Ba3Cu4Al4 intermetallic (space group I-43m) was studied in DFT (r2SCAN), where its enthalpy of formation equals -0.14 eV/atom.

Within r2SCAN+rVV10, C32H28Cl2CuN4 (space group P-1) is found to have a cell volume per atom of 9.6 A^3/atom.

Within DFT (r2SCAN), Zr2Zn3 intermetallic (space group Cmcm) is found to have a ⟨q_Bader⟩(Zr) of 1.22 e and a ⟨q_Bader⟩(Zn) of -0.81 e.

MnGaSn2S5 (space group Cmc21) was studied in r2SCAN+rVV10, where its enthalpy of formation equals -0.68 eV/atom.